First-principles data

monoclinic Cs₆Ho₂₁S₃₄Cl (#12) by r2SCAN+rVV10 (remark: 4f levels left out) -> energy above the convex hull 0.0 meV/atom, density ρ 5.36 g cm⁻³
tetragonal MgF₂(100)/fluorite CaF₂(110) heterostructure by r2SCAN+rVV10 with HSE06 band edges -> ΔE_v (MgF₂ relative to CaF₂) 0.639 eV, ΔE_c (MgF₂ relative to CaF₂) 0.778 eV
orthorhombic Sr₂GeO₄ (strontium orthogermanate) (#33), point defect Al(Ge), position 4a, x/a = 0.24, y/b = 0.72, z/c = 0.49 by r2SCAN with HSE06 band edges -> number of unpaired electrons per defect of charge +1 0.00, number of unpaired electrons per defect of charge 0 1, number of unpaired electrons per defect of charge -1 0.00
a-Al₀.₅Ca₀.₅O₀.₇₆N₀.₃₃–GaN interface by r2SCAN with hybrid band edges (remark: a learned potential made the glass) -> VBO (barrier for holes) -0.356 eV
a-Mg₁₄.₂₉Al₂₈.₅₇O₅₇.₁₄, point defect Cᵢ, site-averaged by r2SCAN meta-GGA (remark: the same calculation in HSE06 failed its lab check; a learned potential made the glass) -> charge-state transition level (3+/2+) referenced to the VBM 0.02 eV, charge-state transition level (2+/+) referenced to the VBM 2.53 eV, charge-state transition level (+/0) referenced to the VBM 2.29 eV, charge-state transition level (0/-) referenced to the VBM 2.52 eV, charge-state transition level (-/2-) referenced to the VBM 3.50 eV, charge-state transition level (2-/3-) referenced to the VBM 3.22 eV
cubic AlAs(110)/cubic InP(110) heterostructure by HSE06 hybrid DFT -> ΔE_v (AlAs relative to InP) -0.18 eV
cubic Zr₂MoAu intermetallic (#225), +3% equibiaxial strain in (001) by r2SCAN meta-GGA -> lowest optical phonon frequency at Γ (imaginary shown as negative) 112.0 cm-1
monoclinic AgCuO₂ (silver copper oxide) (#14) by r2SCAN meta-GGA -> elastic constant C46 -13.5 GPa
SrCuPuSe3 (Cmcm) by HSE06 hybrid DFT -> theoretical bandgap energy 1.15 eV
Sn in place of Si at the interface of NiSi2(111) on Si(111), type B, 1.95×10¹⁴ per cm² by HSE06 hybrid DFT (remark: an idealized interface; the same calculation in r2SCAN failed its lab check) -> segregation energy relative to bulk silicon -0.31 eV, interfacial segregation energy relative to bulk NiSi₂ -0.76 eV, partitioning energy (bulk NiSi₂ minus bulk Si) 0.46 eV, Δφ_Bn, doped minus clean interface -0.11 eV
orthorhombic LaYIr₂Al intermetallic (#44) by r2SCAN meta-GGA -> wavelength of the reflectance dip 510 nm, reflectance at the dip 41 %
rhombohedral Sc₄Cu₂ZnAl intermetallic (#166) by HSE06 hybrid DFT -> D(E) averaged from about 0.4 eV below to about 0.4 eV above E_F 0.542 states/eV per atom